Within r2SCAN meta-GGA, V2Mn [I4/mmm] is found to have a mean interband ε2 from 800 to 2500 nm of 37.
Mg3InSe4 [P-43m] was studied in r²SCAN+rVV10, where its mean interband ε2 from 800 to 2500 nm equals 0.28.
monoclinic Sn4Ga2Ca3 [C2/m, No. 12] was studied in r2SCAN meta-GGA, where its mean interband ε2 from 800 to 2500 nm equals 24.
Within r2SCAN meta-GGA, orthorhombic Cr4Zr2Si5 [Ibam, No. 72] is found to have a mean interband ε2 from 800 to 2500 nm of 35.
tetragonal ZnNb5B2 [I4/mcm, No. 140] was studied in r2SCAN meta-GGA, where its mean interband ε2 from 800 to 2500 nm equals 42.
Within r2SCAN meta-GGA, CaScAs [I4/mmm] is found to have a mean interband ε2 from 800 to 2500 nm of 7.8.
monoclinic Al2Au7Cu2 [C2/m, No. 12] was studied in r2SCAN meta-GGA, where its mean interband ε2 from 800 to 2500 nm equals 42.
orthorhombic Au2Pd5Zr [Pbam, No. 55] was studied in r2SCAN meta-GGA, where its mean interband ε2 from 800 to 2500 nm equals 42.
Within r2SCAN meta-GGA, tetragonal SnInCoLa2 [P4/mmm, No. 123] is found to have a mean interband ε2 from 800 to 2500 nm of 36.
Within r2SCAN meta-GGA, orthorhombic VZrB3 [Cmcm, No. 63] is found to have a mean interband ε2 from 800 to 2500 nm of 38.
hexagonal IrB (iridium monoboride) [P-6m2, No. 187] was studied in r2SCAN meta-GGA, where its mean interband ε2 from 800 to 2500 nm equals 32.
Within r2SCAN meta-GGA, YHfP2 [R-3m] is found to have a mean interband ε2 from 800 to 2500 nm of 6.8.